DFT results

HSE predicts that (212)-oriented NiGe contact on (001)-oriented germanium, with silicon substituted for germanium at the interface (1.55×10¹⁴ cm⁻²) (remark: the contact is strongly strained; an idealized interface; the same calculation in r2SCAN failed its lab check) has an energy change on moving the impurity from bulk germanium to the interface of -0.34 eV, an impurity segregation energy (interface minus bulk NiGe) of -0.05 eV and a relative solute energy in bulk NiGe (solute in bulk Ge taken as zero) of -0.29 eV. HSE predicts that aluminum replacing germanium or silicon at the interface of CoSi2(001) on Si0.5Ge0.5(001) (1.62×10¹⁴ cm⁻²) (remark: the contact is strongly strained; an idealized interface; the same calculation in r2SCAN failed its lab check) has an impurity segregation energy (interface minus bulk Si0.5Ge0.5) of -1.05 eV, an impurity segregation energy (interface minus bulk CoSi2) of -0.35 eV and an impurity energy difference (CoSi2 bulk minus Si0.5Ge0.5 bulk) of -0.71 eV. r²SCAN predicts that substitutional Mg on the Al or Ga site at the AlAs/GaAs(001) heterointerface (1.56×10¹⁴ cm⁻²) has an impurity segregation energy (interface minus bulk GaAs) of 0.03 eV, an impurity segregation energy (interface minus bulk AlAs) of -0.08 eV and an impurity energy difference (AlAs bulk minus GaAs bulk) of 0.11 eV. r²SCAN predicts that substitutional Ge on the Al or In site at the In0.5Al0.5As/InP(001) heterointerface (0.72×10¹⁴ cm⁻²) has an impurity segregation energy (interface minus bulk InP) of -0.06 eV and an impurity segregation energy (interface minus bulk In0.5Al0.5As) of 0.00 eV.